Calculated properties

Calculations on the Pd-Be compound Pd3Be (Cmcm) with DFT (r2SCAN) yield an interband part of Im ε(ω) at a photon energy of 0.5 eV of 41, an interband part of Im ε(ω) at a photon energy of 0.75 eV of 43, an interband part of Im ε(ω) at a photon energy of 1 eV of 37, an interband part of Im ε(ω) at a photon energy of 1.25 eV of 33, an interband part of Im ε(ω) at a photon energy of 1.5 eV of 28 and an interband part of Im ε(ω) at a photon energy of 2 eV of 20.